trigonal manganese copper carbide (Mn<sub>2</sub>Cu<sub>2</sub>C) (P-3m1); r2SCAN; unit cell volume 56.00 Å³; number of atoms in the cell 5; volume per atom 11.20 Å³
SrAu2CuSn (I-4m2); PBEsol; unit cell volume (Z = 2) 218.6 Å³